Computed values

Compound & Space group & System & Method & Remark & Result \\
\hline
CdK2Br2Cl2 & C2/m & - & PET-OMAD-S (machine-learned potential) & - & lowest Γ-point phonon frequency excluding acoustic modes (imaginary reported as negative) 49.17 cm-1 \\
BiBa4AsO & I4mm & - & r2SCAN and r2SCAN+rVV10 & signs depend on the cell's orientation & purely electronic Pockels coefficient r33 -2.83 pm/V; purely electronic Pockels coefficient r51 1.03 pm/V; purely electronic Pockels coefficient r13 0.97 pm/V \\
ordered SrHf0.25Zr0.75O3 & P-1 & - & r2SCAN & - & 24 component of the elastic stiffness tensor in Voigt notation 0.8 GPa; 25 component of the elastic stiffness tensor in Voigt notation 0.1 GPa; 26 component of the elastic stiffness tensor in Voigt notation 0.1 GPa; 34 component of the elastic stiffness tensor in Voigt notation 1.1 GPa; 35 component of the elastic stiffness tensor in Voigt notation 0.1 GPa; 36 component of the elastic stiffness tensor in Voigt notation 0.2 GPa \\
(010) SnIn2Br2I2 surface & C2/m & 10.8 Å film & HSE06 & - & surface EA 3.8 eV \\
CdZn3O4 & R-3m & - & MACE-MPA-0+D3(BJ) (machine-learned potential) & - & shear modulus (VRH average) 60.20 GPa; Hill-averaged Young's modulus 161.8 GPa; elastic stiffness coefficient c11 251.0 GPa; elastic stiffness coefficient c12 134.8 GPa; elastic stiffness coefficient c13 127.2 GPa; elastic stiffness coefficient c33 278.6 GPa \\
P63mc CdS(10-10) on Fm-3m NaF(100) & - & - & r2SCAN+rVV10 with HSE06 band edges & - & valence band discontinuity ΔEv (positive if higher in CdS) 3.46 eV; conduction band discontinuity ΔEc (positive if higher in CdS) -3.19 eV \\
LiMnO4·3H2O & P63mc & - & r2SCAN+rVV10 & - & 11 component of the elastic stiffness tensor in Voigt notation 65.4 GPa; 12 component of the elastic stiffness tensor in Voigt notation 24.0 GPa; 13 component of the elastic stiffness tensor in Voigt notation 13.0 GPa; 33 component of the elastic stiffness tensor in Voigt notation 38.5 GPa; 44 component of the elastic stiffness tensor in Voigt notation 13.5 GPa \\
In2CoSc3Y3 & P-62m & - & r2SCAN & - & shear modulus G 31.0 GPa; elastic modulus 79.9 GPa; Poisson's ratio 0.29; ρ 5.10 g/cc; incompressibility K 63.6 GPa; universal anisotropy index (5G_V/GR + KV/KR − 6) 0.43 \\
Mn2RhGe & F-43m & - & r2SCAN with spin–orbit coupling & - & orbital moment per Rh atom (M ∥ a) -0.008 μ_B \\
ScCu2Ag & Fm-3m & - & r2SCAN & - & bulk modulus K 113 GPa \\
RuCo3Mn4 & Pmmm & - & r2SCAN & - & formation energy from the elements -0.1 eV atom⁻¹ \\
Au5Ag5Pt2 & Pmmm & -2% uniaxial strain along [010] & EAM (force field) & - & energy relative to the unstrained structure 1.229 meV per atom; stress along the uniaxial loading direction (positive for tension) -1.196 GPa \\
AuScSnS3 & Pnma & - & r2SCAN & - & distance to the convex hull 31 meV per atom; E_coh 4.35 eV atom⁻¹; ρ 5.66 g/cc; spin-orbit-corrected formation energy per atom -1.083 eV atom⁻¹ \\
InAg4La & Cmmm & - & SOGGA & - & theoretical band gap 0.0 eV \\
TaCsB2O6 & Pmn2_1 & - & r2SCAN & - & bulk modulus divided by modulus of rigidity 3.01; longitudinal wave speed cL 5.15 km/s; transverse acoustic velocity 2.47 km/s; Debye sound velocity vD 2.78 km/s; Debye temperature TD 339 K; minimum lattice thermal conductivity κ_min 0.94 W/mK \\
MoTa4As4 & I4/m & - & r2SCAN & - & per-atom electron population of the occupied As(4p) states 3.5; As 4p-band center vs. EF (occupied states) -3.93 eV \\